First-principles data

When NiPd2Te2 (Ibam) is calculated with r²SCAN, the density of states at the Fermi level with spin-orbit coupling is 0.51 per eV per atom.
We ran r²SCAN on Fe2Si2Th (#139) and found that its density of states at the Fermi level with spin-orbit coupling is 0.48 per eV per atom.
When AlIrTi (#189) is calculated with r²SCAN, the density of states at the Fermi level with spin-orbit coupling is 0.18 per eV per atom and the cohesive energy Ec including the spin-orbit interaction is 5.82 eV per atom.
We ran r2SCAN+rVV10 on AlCu2Te3 (#9) and found that its density of states at the Fermi level with spin-orbit coupling is 0.41 per eV per atom.
When Cl15MnTh6 (#229) is calculated with r2SCAN+rVV10, the density of states at the Fermi level with spin-orbit coupling is 0.29 per eV per atom.
When Am2O6S (#15) is calculated with r²SCAN, the density of states at the Fermi level with spin-orbit coupling is 0.21 per eV per atom.
When CeK4O12Pa3 (#229) is calculated with r²SCAN, the density of states at the Fermi level with spin-orbit coupling is 0.21 per eV per atom.
We ran r²SCAN on Ta2Cr2CoNi (Amm2) and found that its density of states at the Fermi level with spin-orbit coupling is 0.97 per eV per atom and its cohesive energy Ec including the spin-orbit interaction is 5.26 eV per atom.